formula  space group  system  functional  remark  mean electron effective mass [electron masses]
Rb2ZnCl2F2  I4/mmm  -  DFT (r2SCAN)  -  0.50
C₆H₆IKO₄S  P2₁/c  -  r²SCAN+rVV10  -  6.00
SnSe  P2₁/m  atomically thin sheet, 2 layers  HISS  doubtful: the cells may differ in a second way, such as a distortion that only some of them made, so their differences needn't come from the stated change  0.18
Pb₂AlTaO₆  R3̄  -  hybrid DFT (HSE06)  -  0.27
SnTeS₄  P2/m  +3% shear strain between [100] and [010]  DFT (LDA)  -  0.43
KGaZrCl₆  P4₂nm  -  r²SCAN+rVV10  -  8.20
BaCoV₂O₈  P3̄  -  r²SCAN+U  -  14.00
Na₃Dy₂YTe₆  C2/m  -  r²SCAN+rVV10  -  0.45
Na₃Pu₃TeS₈  R3̄m  -  DFT (r2SCAN)  -  11.00
SrGeOSe₂  P2₁2₁2₁  -  DFT (r2SCAN)  -  0.36
C₁₅H₁₈BrNO₄S  P2₁  -  r²SCAN+rVV10  -  4.70
CaPb₂Cl₆  P4₂/mnm  -  r²SCAN+rVV10  -  2.20